Compound  Theory  Work of separation [J/m^2]  Shortest film–substrate distance [angstrom]  Work function difference (In minus Ta₃B₂) [eV]
Ta₃B₂(110) with an In(101) overlayer  r2SCAN+rVV10  3.08  2.91  -0.928